Computed values

| Crystal | Symmetry | Functional | Remark | Formation energy [eV per atom] | lab value |
|---|---|---|---|---|---|
| CrRu5B12 | P-6m2 | r2SCAN meta-GGA | - | -0.3 | - |
| UO2At | Cmcm | r2SCAN+rVV10 | - | -2.7 | - |
| Sc3As2Se | P63/mmc | HSE06 hybrid DFT | doubtful: it includes the strain energy of another functional's geometry | -1.7 | - |
| zinc blende ZnPo | - | r2SCAN+rVV10 | - | -0.3 | - |
| HfTa3Si2 | Fmm2 | HSE06 hybrid DFT | - | -0.7 | - |
| SrBiPO6 | P312 | HSE06 hybrid DFT | - | -1.8 | - |
| SrAu2AgZn2 | P-3m1 | mBEEF | doubtful: it includes the strain energy of another functional's geometry | -0.5 | - |
| Mn5B2 | C2/c | DFT (PBEsol) | - | -0.3 | - |
| HfTiZn17 | R3m | r2SCAN meta-GGA | - | -0.1 | - |
| cubic ZrO2 | - | LAK | - | -3.7 | ZrO2 (phase not stated): formation enthalpy -1097 kJ/mol (298 K) |
| CeCu2Si2 | I4/mmm | DFT-LDA | - | -0.6 | - |
| MgCd7Te8 | I-42m | r2SCAN meta-GGA | - | -0.6 | - |